Calculations on InAg2BS4 in I-4, #82 (+1% (001) biaxial strain) with WC yield a strain energy Es of 0.795 meV/atom and a direction-averaged in-plane stress σip (positive for tension) of 0.683 GPa.
With r2SCAN+U, we obtain for MnAsO4 in Cc, #9 a saturation magnetization of 0.69 T.
With r2SCAN+rVV10, we obtain for CsCl-type MgAu a formation energy of -0.58 eV/atom.
Calculations on BaSr4Ca in C2/m with r2SCAN yield a calculated VBM–CBM gap of 0.00 eV.